CuInSbS4 [Imma]; PBEsol; unit cell volume (Z = 4) 582.6 Å³; volume per atom 20.81 Å³
Cs3RbTe [Pm-3m]; PBE; unit cell volume 431.9 Å³; number of formula units Z 1; volume per atom 86.39 Å³
Ru2AuAl3 [Cmmm]; r2SCAN+SOC; unit cell volume (12 atoms) 166.2 Å³
Ag2TiCl6 [R-3]; PET-MAD-S 1.6+D3(BJ) (machine-learned potential); unit cell volume (hexagonal axes, 27 atoms) 614.4 Å³; volume per atom 22.76 Å³
ScYAlN3 [P3m1]; r2SCAN+rVV10; unit cell volume 68.19 Å³; number of formula units Z 1
RbSnInBr2Cl4 [C2]; HSE06; unit cell volume 652.9 Å³; number of atoms in the cell 18
Sc3Cu2Cd [P4/mmm]; r2SCAN; unit cell volume (6 atoms) 111.3 Å³; volume per atom 18.55 Å³
rock-salt zirconium nitride; vdW-DF-cx; unit cell volume (8 atoms) 95.62 Å³
Ag2W2O7 (silver ditungstate) [P-1]; r2SCAN; unit cell volume (Z = 2) 297.0 Å³
C20H28O4 [P-1]; HSE06+D3; unit cell volume 430.8 Å³; number of formula units Z 1; volume per atom 8.285 Å³
Mg3TiTa3N8 [R-3m]; r2SCAN; unit cell volume (hexagonal axes, 45 atoms) 490.1 Å³
CsSb4F13 [I-4]; r2SCAN; unit cell volume (Z = 2) 627.5 Å³
Rb3Ce3MgS8 [R-3m]; r2SCAN+rVV10; unit cell volume (hexagonal axes, Z = 3) 1310 Å³; volume per atom 29.12 Å³
GeS (germanium monosulfide) [Pmn2_1]; optB88-vdW; unit cell volume 88.27 Å³; number of atoms in the cell 4
CsErZnSe3 [Cmcm]; HSEsol; unit cell volume (24 atoms) 695.3 Å³
PbSn3O4 [Cm]; rev-vdW-DF2; unit cell volume 290.9 Å³; number of formula units Z 2
β-Zn2(SeO3)Cl2; r2SCAN+D4; unit cell volume 586.9 Å³; number of formula units Z 4
ordered Sc0.625In0.375N [Pmm2]; PBE; unit cell volume (16 atoms) 193.7 Å³
Rb2SiH6 [Fm-3m]; r2SCAN; unit cell volume 533.9 Å³; number of formula units Z 4
Pr2(O2)3 [R-3c]; r2SCAN; unit cell volume (hexagonal axes, Z = 6) 641.8 Å³; volume per atom 13.37 Å³
SrSi (strontium monosilicide) [Pnma]; OFR2; unit cell volume 216.0 Å³; number of formula units Z 4
Sc3GaO6 [R-3]; PBEsol; unit cell volume (hexagonal axes, Z = 3) 348.2 Å³
GeS2 (germanium disulfide) [I-42d]; rev-vdW-DF2 (remark: doubtful: it relaxed to a cell whose proportions differ from the given one's by over 8%); unit cell volume 281.4 Å³; number of atoms in the cell 12
Y2NpO6 [P4_2/mnm]; r2SCAN+U; unit cell volume 263.7 Å³; number of formula units Z 2
Mg3Al2S6 [R3]; r2SCAN; unit cell volume (hexagonal axes) 756.6 Å³; number of atoms in the cell 33; volume per atom 22.93 Å³
FeCo3 [C2/c]; PBEsol; unit cell volume 169.4 Å³; number of formula units Z 4; volume per atom 10.59 Å³
ordered Sr0.5Ca1.5Rh3Zn [R3m]; SG4; unit cell volume (hexagonal axes) 637.2 Å³; number of atoms in the cell 36
YPtP [P6_3/mmc]; PBE; unit cell volume (6 atoms) 115.3 Å³
Ni2TiIn [Fm-3m]; revTPSS; unit cell volume (Z = 4) 219.5 Å³; volume per atom 13.72 Å³
MoCo [Pnma]; HSE06; unit cell volume 100.1 Å³; number of atoms in the cell 8; volume per atom 12.51 Å³
Sc3Mn3Sn2 [P-6m2]; MACE-MPA-0 (machine-learned potential); unit cell volume (8 atoms) 155.0 Å³
In6Se7 [P2_1/m]; PBEsol; unit cell volume 657.7 Å³; number of formula units Z 2